DFT results

With r2SCAN, we obtain for SrMg2(PO4)2 (No. 147) a 1D RMS atomic displacement (Sr, 0 K) of 4.5 pm and a 1D RMS atomic displacement (Sr, 300 K) of 10.6 pm.